When InAl₃B₂As₆ (P3m1) is calculated with DFT (PBEsol), the cell volume per atom is 20.4 Å^3/atom.